DFT results

At the r2SCAN+D3(BJ) level, triclinic C6H18N8O6S2 (P-1) (-3.6% biaxial (001) strain at constant perpendicular cell length) shows a theoretical band gap of 3.15 eV.
According to HSE06, trigonal Rh2MgCaGe2 (P-3m1) has a theoretical band gap of 0.00 eV.
According to LDA, cubic V2BaKO6 (Fm-3m) (remark: doubtful: it includes the strain energy of another functional's geometry) has an energy of formation of -2.83 eV per atom.
According to rev-vdW-DF2, a sheet of SnGeSSe (P21/m) (2 layers) has a surface ionization energy of 4.88 eV.